Calculated properties

compound	space group	theory	remark	result
TmSb	Fm-3m	r2SCAN+rVV10	-	cell volume (Z = 4) 224.7 Å³
InScCs2O4	P2/m	hybrid DFT (HSE06)	-	volume of the unit cell (Z = 1) 132.5 Å³
PbIrNaH6	F-43m	DFT (r2SCAN)	-	conventional cell volume 410.0 Å³; number of atoms in the cell 36; volume per atom 11.39 Å³
Zn4SeS2Te	I-4	Stillinger-Weber (force field)	-	volume of the unit cell (16 atoms) 365.0 Å³; volume per atom 22.81 Å³
AlInBaTe4	P4/nbm	DFT-PBEsol	-	cell volume V 503.9 Å³; number of formula units Z 2; volume per atom 35.99 Å³
AlCuNi2	Pmm2	DFT-PBEsol	-	unit cell volume 45.29 Å³; number of atoms in the cell 4
L12 Ni3Sn	Pm-3m	r2SCAN+SOC	-	volume of the unit cell (4 atoms) 50.16 Å³
GeHgSeTe	P-6m2	optB88-vdW	-	unit cell volume (8 atoms) 288.3 Å³; volume per atom 36.04 Å³
Ga5P2As2Sb	I-4m2	DFT (r2SCAN)	-	volume of the unit cell 456.5 Å³; number of formula units Z 2
AlAgCa2Te4	I-42m	r2SCAN+rVV10	-	volume of the unit cell (Z = 2) 588.2 Å³
OsGa2	Fddd	DFT (r2SCAN)	-	volume of the conventional unit cell (Z = 8) 339.1 Å³; volume per atom 14.13 Å³
CuAuCa4	I422	DFT-PBEsol	-	volume of the conventional unit cell 335.0 Å³; number of formula units Z 2; volume per atom 27.92 Å³
Pt8WMo	P4/m	EAM (force field)	-	cell volume V 154.5 Å³; number of formula units Z 1
cubic Mn7SrO12	-	DFT-PBEsol	-	cell volume 398.3 Å³; number of formula units Z 2; volume per atom 9.958 Å³
NbYO4	Pmn2_1	DFT-PBE	-	cell volume V (12 atoms) 158.1 Å³; volume per atom 13.18 Å³
Y4Ni3Al16	P4/mmm	DFT (r2SCAN)	-	unit cell volume (23 atoms) 401.6 Å³
AlInSe3	R32	PET-OMAD-S (machine-learned potential)	-	unit cell volume (hexagonal axes, Z = 6) 685.2 Å³
AlPdSrBa	R3m	DFT (r2SCAN)	-	unit cell volume (hexagonal axes) 443.1 Å³; number of atoms in the cell 12; volume per atom 36.93 Å³
TiNbC2	Pmm2	DFT (r2SCAN)	-	unit cell volume (4 atoms) 44.94 Å³
GaTe4NH2	P1	HSE06+D3	-	unit cell volume 711.4 Å³; number of formula units Z 4
Al2Yb2O5	Pnma	DFT (r2SCAN)	-	conventional cell volume 411.5 Å³; number of formula units Z 4
CuIr	P-6m2	DFT (LDA)	-	cell volume 25.65 Å³; number of atoms in the cell 2
Mn4Rb2O3F9	R3	r2SCAN+U	-	cell volume (hexagonal axes, 54 atoms) 790.6 Å³
ThOTe	P4/nmm	r2SCAN0	it relaxed far from the starting structure	unit cell volume 145.5 Å³; number of atoms in the cell 6
VTl3S4	I-43m	r2SCAN+rVV10	-	unit cell volume (Z = 2) 422.4 Å³; volume per atom 26.40 Å³
HfWS3Te	P3m1	r2SCAN+D3(BJ)	-	unit-cell volume 130.8 Å³; number of formula units Z 1; volume per atom 21.79 Å³
Na5PS	P4/mmm	PET-OMat-S (machine-learned potential)	-	unit cell volume (7 atoms) 156.8 Å³
InAg3Y2	Fmmm	DFT (r2SCAN)	-	unit-cell volume (Z = 8) 1086 Å³
Sr2LaNbO6	Amm2	MACE-MPA-0 (machine-learned potential)	-	cell volume V (20 atoms) 368.5 Å³
PbInAu3	P-3m1	r2SCAN+rVV10	-	cell volume (Z = 2) 223.8 Å³
cubic diamond (C)	-	vdW-DF3-opt2	-	cell volume V 45.20 Å³; number of atoms in the cell 8
Mn2NiS4	Fd-3m	SevenNet-l3i5 (machine-learned potential)	-	volume of the conventional unit cell 900.6 Å³; number of formula units Z 8; volume per atom 16.08 Å³